formula; space group; method; interband contribution to ε2 at 3 eV; interband contribution to ε2 at 5 eV
UOs2; P63/mmc; r²SCAN; 23; 13